Task: estimate the r²SCAN+U ΔSCF, scaled to measurement result for Gd3SiO5N [Cmc21].
Answer: estimated energy of Ce³⁺'s lowest 4f-5d absorption 2.56 eV

Q: What does PET-OMat-S (machine-learned potential) give for AuAsTe4 [C2/m] (external pressure of 4.5 GPa) (remark: without LO-TO splitting)?
A: The highest zone-center phonon is 142 cm-1.

Q: What does r²SCAN give for Zn3Sr2Ge [Pmm2]?
A: The elastic constant (C11) is 102 GPa, the elastic constant (C12) is 20.8 GPa, the elastic constant (C13) is 29.1 GPa, the elastic constant (C22) is 64.9 GPa, the elastic constant (C23) is 25.5 GPa and the elastic constant (C33) is 94.9 GPa.

Q: What does r²SCAN give for dilute-limit P incorporation in PtMn [P4/mmm] (remark: it replaces Mn)?
A: The heat of solution at saturation is 2.26 eV and the change of volume is 1.1 Å³ per solute atom.

Task: estimate the r²SCAN+U result for CaMnO3 [Pnma].
Answer: density 4.61 g/cm³ and energy above competing phases 12 meV/atom

Q: What does r²SCAN give for In3Au4Ba2Sb [P-4m2]?
A: The electrons per atom (filled shells, Ba 5p) is 6.0, the band centre from the Fermi level (filled shells, Ba 5p) is -13.96 eV, the electrons per atom (filled shells, Au 5d) is 9.7, the band centre from the Fermi level (filled shells, Au 5d) is -4.78 eV, the electrons per atom (filled shells, In 5s) is 1.5 and the band centre from the Fermi level (filled shells, In 5s) is -5.45 eV.

Q: What does r²SCAN give for In5IrPr [P4/mmm]?
A: The states at the Fermi level is 0.27 per eV per atom.

Q: What does r²SCAN give for In4ScY3 [P4/mmm]?
A: The mean Bader basin volume (Y) is 18.6 Å³, the mean Bader basin volume (Sc) is 13.7 Å³ and the mean Bader basin volume (In) is 33.5 Å³.